| Crystal | Space group | Case | Theory | Remark | Result |
|---|---|---|---|---|---|
| lead (111)/lanthanum aluminate (11−20) interface | - | - | r2SCAN+rVV10 | this method failed a lab check: a work of adhesion's change between two substrates | separation work 0.49 J/m²; work of adhesion (limited to the metal's work of cohesion) 0.49 J/m²; contact angle (CA) 86 degrees |
| Ca2NiPt4Ge3 | No. 115 | - | r²SCAN | - | imaginary part of the interband dielectric function at 0.5 eV 72; imaginary part of the interband dielectric function at 0.75 eV 34; imaginary part of the interband dielectric function at 1 eV 30; imaginary part of the interband dielectric function at 1.25 eV 26; imaginary part of the interband dielectric function at 1.5 eV 27; imaginary part of the interband dielectric function at 2 eV 15 |
| ScRu6As4 | No. 187 | - | r²SCAN | - | Sc 3d partial density of states at the Fermi level per eV per Sc atom 0.34; Ru 4d partial density of states at the Fermi level per eV per Ru atom 0.58; As 4s partial density of states at the Fermi level per eV per As atom 0.040; As 4p partial density of states at the Fermi level per eV per As atom 0.14 |
| CoPd2Pt | No. 123 | - | r²SCAN | - | formation energy from the elements -0.02 eV/atom |
| CrNb3Te6 | No. 182 | - | r2SCAN+rVV10 | - | net magnetic moment μ 0.31 μB per atom |
| Ba2FeO4 | No. 139 | - | HSE06 | - | computed band gap in one spin channel 2.30 eV |
| Pb2VO2(SeO3)2Cl | No. 4 | - | r²SCAN | - | Se 4p orbital occupancy per atom 2.1; Se 4p-band center vs. VBM (occupied states) -4.83 eV; Cl 3p orbital occupancy per atom 5.5; Cl 3p-band center vs. VBM (occupied states) -1.46 eV; O 2p orbital occupancy per atom 4.8; O 2p-band center vs. VBM (occupied states) -2.81 eV |
| Cu2MgSnS4 | I-42m | electrons | HSE06 + spin-orbit coupling | - | peak relaxation-time-normalized power factor at 300 K 1.8 ×10¹⁰ W/(m K² s); peak relaxation-time-normalized power factor at 600 K 6.0 ×10¹⁰ W/(m K² s); peak relaxation-time-normalized power factor at 900 K 14 ×10¹⁰ W/(m K² s) |
| FeRh4ZnIn2 | No. 123 | - | r²SCAN | without LO-TO splitting | maximum zone-center phonon frequency (no LO-TO splitting) 237 1/cm |
| RaTaF7 | P21/m | - | r²SCAN | - | distance to the convex hull 12 meV per atom; cohesive energy per atom 5.55 eV/atom; crystal density 6.50 g/cc; formation energy per atom including spin-orbit coupling -3.815 eV/atom |
| Ti0.476Hf0.524Te2 | No. 164 | random-alloy phase | r2SCAN+rVV10 | - | mixing energy per atom (ΔE_mix) 10.7 meV per atom; interaction parameter of mixing Ω_mix 0.128 eV per shared site; crystal density 7.06 g/cc; volume in excess of the Vegard's law prediction 0.0 % |
| In5P2As2Sb | No. 160 | - | PBE0 | - | computed smallest direct gap 0.402 eV |
| SrCa3Au2 | No. 12 | - | r²SCAN | - | Sr 4d partial density of states at the Fermi level per eV per Sr atom 0.69; Ca 3d partial density of states at the Fermi level per eV per Ca atom 0.56; Au 5d partial density of states at the Fermi level per eV per Au atom 0.034 |
| Ag3VTe4 | No. 215 | T = 300 K | r2SCAN+rVV10 | - | median phonon mean free path for heat conduction 59 nm; κ-weighted median phonon speed 1.0 km/s; median τ of heat-carrying phonons 51 ps |
| Ag5PdF8 | No. 82 | - | r²SCAN | - | ⟨V_Bader⟩(Ag) 16.3 Å³; ⟨V_Bader⟩(Pd) 14.9 Å³; ⟨V_Bader⟩(F) 11.3 Å³ |
| Na2Cr2O7 (sodium dichromate) | No. 2 | (011)-oriented surface, top layer O, then O and 2 O, from the bulk band edges | r²SCAN | - | surface IP 7.97 eV |
| Sc7AsS5 | No. 63 | - | r²SCAN | metallic, and in good metals electrons carry most of the heat | Pugh ratio (K/G) 1.81; longitudinal speed of sound 6.80 km/s; shear wave velocity 3.83 km/s; mean sound velocity vm 4.27 km/s; characteristic Debye temperature Θ 481 K; minimum phonon thermal conductivity 1.2 W/(m K) |
| a-Ta0.6Nb0.33Zr0.07O2.465 | - | - | r2SCAN+rVV10 | a learned potential made the glass | Born effective charge averaged over Nb atoms 6.03 e; Born effective charge averaged over O atoms -2.51 e; Born effective charge averaged over Ta atoms 6.25 e; Born effective charge averaged over Zr atoms 5.62 e |
| full-Heusler Ni2TiIn | - | - | r²SCAN | - | energy below which phonons contribute half of the electrical resistivity at 77 K 7.4 meV |
| Ga2BiSbS4 | P2 | - | r2SCAN+rVV10 | doubtful: it includes the strain energy of another functional's geometry | ΔE_mix vs. P2/c GaBiS2 and P2/c GaSbS2 -1.878 meV per atom |
| InGaGeF6 | P3m1 | - | r2SCAN+rVV10 | - | Pugh ratio (K/G) 1.50; longitudinal speed of sound 2.97 km/s; shear wave velocity 1.76 km/s; mean sound velocity vm 1.95 km/s; characteristic Debye temperature Θ 229 K; minimum phonon thermal conductivity 0.56 W/(m K) |
| CuAlTeSe(110) | No. 9 | - | r²SCAN | - | E_surf 0.42 J/m² |
| La2IrSi(001) | No. 38 | - | r²SCAN | - | E_surf 0.69 J/m² |
| Ca4Cu5O10 | Cmme | - | r²SCAN | - | ⟨V_Bader⟩(Ca) 11.5 Å³; ⟨V_Bader⟩(Cu) 10.8 Å³; ⟨V_Bader⟩(O) 13.2 Å³ |
| CsAu3Se2 | P-3m1 | at 300 K | r2SCAN+rVV10 | - | frequency at 50% cumulative lattice thermal conductivity for 100 nm grains 21 1/cm; frequency at 90% cumulative lattice thermal conductivity for 100 nm grains 59 1/cm |
| Cd4S2SeTe | R3m | +1.5% uniaxial strain along [1-100] | PET-OMAD-S (machine-learned potential) | - | strain energy per atom 0.797 meV per atom; uniaxial stress (tension positive) 0.628 GPa |
| Ba2Hg3Pd7O14 | C2/m | - | r²SCAN | - | saturation magnetic polarisation Js 0.010 T; spin polarization of the density of states at the Fermi level -66 % |
| CoCu4Sn | No. 216 | - | PBEsol | not the ground state | density of states N(E) averaged over approximately EF ± 0.2 eV 0.884 states/eV per atom; spin polarization near EF -42.88 %; Hill shear modulus 44.92 GPa; isotropic Young's modulus in the Voigt–Reuss–Hill (VRH) scheme 122.1 GPa; second-order elastic constant C11 188.2 GPa; second-order elastic constant C12 122.0 GPa |
| Ba2AsP | Cm | - | r2SCAN+rVV10 shifted to the HSE06 gap | - | computed absorption onset relative to the band gap 0.28 eV; photon energy hν at the 10 per micron onset of direct absorption 1.40 eV; direct optical absorption coefficient α at λ = 589 nm 17 per μm; ideal solar cell efficiency for a 0.5 μm thick absorber with direct absorption only 9.4 % |
| FrScS2 | No. 166 | - | HSE06 | - | computed direct gap Eg^dir 3.06 eV; computed band gap with SOC 2.44 eV; computed lowest direct bandgap including spin-orbit interaction 2.98 eV |
| CaAu4Ag2 | I4/mmm | - | WC | - | formation energy from the elements -0.34 eV/atom |
| Ba4Fe2Hf2O11 | No. 123 | - | HSE06 | - | computed energy band gap 2.98 eV |